Crystal	Symmetry	Functional	Remark	Magnetic moment [μB per formula unit]
orthoferrite TbFeO₃	-	RPBE	in its own antiferromagnetic order; 4f moments left out	0.00
LuSCl	Pmmn, orthorhombic	GGA-PBE	-	0.00
Ta₂Fe₃Co intermetallic	P6₃/mmc, hexagonal	HSE03	-	10.25
LuTeF	Cmcm, orthorhombic	r2SCAN+rVV10	-	0.00